First-principles data

Formula & Space group & Method & Unit-cell volume [Å³] & Number of formula units Z \\
\hline
Au2ZnSiSe2Te2 & C2 & HSE06 & 429.9 & 2 \\